HfO₂-BaO-Al₂O₃ glass (molar ratio 71.7:19.6:8.7) by r²SCAN+rVV10 (remark: a learned potential made the glass) → density d 7.70 g/cm³
IrNi₂Pd₃ (space group #38) by PBEsol+DMFT → maximum dynamically screened moment of a d shell in the paramagnetic state 0.715 μ_B, highest instantaneous on-site magnetic moment of the d electrons 1.064 μ_B
Ta₂AlC (space group #194), point defect Vac(Al) (q = 0), Al-rich by DFT-LDA → ΔEf 3.07 eV
Ca₂PbI₆ (space group #166) by r²SCAN+rVV10 → incompressibility 14 GPa